Computed values

GeO2 [Pna21] was studied in r2SCAN, where its upper bound on the polarization switching barrier equals 58.1 meV per atom, its upper limit on the depth of the polar energy well equals 58.1 meV per atom and its energy of the nonpolar reference structure relative to the polar phase equals 58.1 meV per atom.